At the r2SCAN+U+rVV10 level, Rb2MgCrCl6 [P4/mmm] shows a volume of the unit cell of 245.3 Å³, a number of atoms in the cell of 10 and a volume per atom of 24.53 Å³.
At the PET-OMat-S (machine-learned potential) level, Cu3Au-type MnNi3 shows a volume of the unit cell (4 atoms) of 44.99 Å³ and a volume per atom of 11.25 Å³.